Task: estimate the HSE06 + spin-orbit coupling result for conduction electrons in MgCrO4 (Cmcm, no. 63).
Answer: Seebeck coefficient (1e+18 cm⁻³ doping, 300 K) -649 μV/K, Seebeck coefficient (1e+19 cm⁻³ doping, 300 K) -451 μV/K, Seebeck coefficient (1e+20 cm⁻³ doping, 300 K) -260 μV/K and Seebeck coefficient (1e+21 cm⁻³ doping, 300 K) -116 μV/K

Q: What does HSE06 + spin-orbit coupling give for hole transport in Ba2ZrTaS6 (P2_1/c, no. 14)?
A: The Seebeck coefficient (1e+18 cm⁻³ doping, 300 K) is -9 μV/K, the Seebeck coefficient (1e+19 cm⁻³ doping, 300 K) is -9 μV/K, the Seebeck coefficient (1e+20 cm⁻³ doping, 300 K) is -10 μV/K and the Seebeck coefficient (1e+21 cm⁻³ doping, 300 K) is -12 μV/K.

Q: What does r²SCAN + spin-orbit coupling give for hole transport in Pr2BiN (P4/nmm, no. 129) (remark: The undoped crystal's own electrons and holes change the coefficient by 10 μV/K or more up to 10²⁰ per cm³ at 300 K, up to 10²¹ at 600 K and up to 10²¹ at 900 K, and the second set's often at heavier doping and lower temperature too. Those values, of which some even have their sign reversed, hang on the overlap, and on giving electrons and holes the same relaxation time. r2SCAN can close a real gap. In the DFT code and without spin-orbit coupling, HSE06 gives these bands no gap)?
A: The Seebeck coefficient (1e+18 cm⁻³ doping, 300 K) is 7 μV/K, the Seebeck coefficient (1e+19 cm⁻³ doping, 300 K) is 7 μV/K, the Seebeck coefficient (1e+20 cm⁻³ doping, 300 K) is 9 μV/K and the Seebeck coefficient (1e+21 cm⁻³ doping, 300 K) is 26 μV/K.

Q: What does r²SCAN + spin-orbit coupling give for conduction electrons in SiSe2 (P2_1/c, no. 14)?
A: The Seebeck coefficient (1e+18 cm⁻³ doping, 300 K) is -588 μV/K, the Seebeck coefficient (1e+19 cm⁻³ doping, 300 K) is -391 μV/K, the Seebeck coefficient (1e+20 cm⁻³ doping, 300 K) is -206 μV/K and the Seebeck coefficient (1e+21 cm⁻³ doping, 300 K) is -48 μV/K.

Task: estimate the HSE06 result for hole transport in Ba2PrSbO6 (R-3, no. 148).
Answer: Seebeck coefficient (1e+18 cm⁻³ doping, 300 K) 778 μV/K, Seebeck coefficient (1e+19 cm⁻³ doping, 300 K) 580 μV/K, Seebeck coefficient (1e+20 cm⁻³ doping, 300 K) 382 μV/K and Seebeck coefficient (1e+21 cm⁻³ doping, 300 K) 187 μV/K

Task: estimate the HSE06 + spin-orbit coupling result for hole transport in MoTe4Br (P-1, no. 2).
Answer: Seebeck coefficient (1e+18 cm⁻³ doping, 300 K) 584 μV/K, Seebeck coefficient (1e+19 cm⁻³ doping, 300 K) 387 μV/K, Seebeck coefficient (1e+20 cm⁻³ doping, 300 K) 198 μV/K and Seebeck coefficient (1e+21 cm⁻³ doping, 300 K) 50 μV/K

Task: estimate the r²SCAN + spin-orbit coupling result for conduction electrons in SrSnO3 (R-3c, no. 167).
Answer: Seebeck coefficient (1e+18 cm⁻³ doping, 300 K) -357 μV/K, Seebeck coefficient (1e+19 cm⁻³ doping, 300 K) -171 μV/K and Seebeck coefficient (1e+20 cm⁻³ doping, 300 K) -49 μV/K

Task: estimate the r²SCAN + spin-orbit coupling result for conduction electrons in Cs2TlBiF6 (Fm-3m, no. 225).
Answer: Seebeck coefficient (1e+18 cm⁻³ doping, 300 K) -391 μV/K, Seebeck coefficient (1e+19 cm⁻³ doping, 300 K) -202 μV/K and Seebeck coefficient (1e+20 cm⁻³ doping, 300 K) -65 μV/K